With HSE06, we obtain for CuMgScSe3 [P21/m] a calculated band gap of 1.37 eV.
Calculations on C10H17N3O5S [P2_1, No. 4] with r²SCAN+rVV10 yield a calculated band gap of 2.62 eV.
With HSE06, we obtain for Sn2Zn3PtPd [P6_3/mmc, No. 194] a calculated band gap of 0.00 eV.
With r²SCAN, we obtain for PaLaC2 [R-3m, No. 166] a calculated band gap of 0.00 eV.
With r²SCAN, we obtain for FeO [P63mc] (on the lattice of CoO) (remark: doubtful: so small a gap may close between the k-points) a calculated band gap of 0.07 eV.
Calculations on VMoTe4 [P-6m2, No. 187] (-4.5% strain along the [1-100] axis, no transverse cell relaxation) with HSE06 yield a calculated band gap of 0.50 eV.
Calculations on Ra2PoF8 [Imm2, No. 44] with HSE06 yield a calculated band gap of 6.46 eV.
With r²SCAN+rVV10, we obtain for InMnBa2Te5 [Cmc2_1, No. 36] a calculated band gap of 0.00 eV.